compound; symmetry; theory; result
Zr4V4Sn3Ge; #107; DFT-r2SCAN; "unit cell volume 453.9 Å³; number of formula units Z 2"
CuInSnTe3Se; P1; DFT-PBEsol; "unit cell volume 211.3 Å³; number of atoms in the cell 7"
CsLaMo2O8; #164; MACE-MPA-0 (machine-learned potential); "unit cell volume 293.0 Å³; number of formula units Z 1"
SrMgAg2Al2; #12; r²SCAN+D4; unit cell volume (12 atoms) 266.5 Å³
TiCuZnCd; Pmmm; DFT-r2SCAN; unit cell volume (Z = 1) 62.61 Å³
FeNi5Ga2; #139; PET-OMat-S (machine-learned potential); unit cell volume (Z = 2) 185.5 Å³
Sr2CdO3; #139; DFT-HSE06; unit cell volume (12 atoms) 190.6 Å³
Ag3PS4; #121; BLYP+D3(BJ); "unit cell volume 347.5 Å³; number of formula units Z 2"
TiMn3RuP4; #12; r²SCAN+rVV10; "unit cell volume 501.5 Å³; number of atoms in the cell 36"
CeYH4; #123; DFT-r2SCAN; unit cell volume (Z = 1) 78.00 Å³
Cs3BiO; #8; r²SCAN+rVV10; "unit cell volume 1196 Å³; number of atoms in the cell 30; volume per atom 39.88 Å³"
ScBi3As4; #31; r²SCAN+rVV10; "unit cell volume (Z = 2) 408.6 Å³; volume per atom 25.54 Å³"
Rh2AgSn4; R-3m; PET-MAD-S 1.6 (machine-learned potential); "unit cell volume (hexagonal axes) 444.9 Å³; number of formula units Z 3; volume per atom 21.19 Å³"
HfZrTiN3; #12; DFT-r2SCAN; unit cell volume (24 atoms) 266.0 Å³
Mg2SBr2; #164; r²SCAN+rVV10; unit cell volume (5 atoms) 113.4 Å³
MgZn2N2; #73; DFT-r2SCAN; "unit cell volume (Z = 16) 937.6 Å³; volume per atom 11.72 Å³"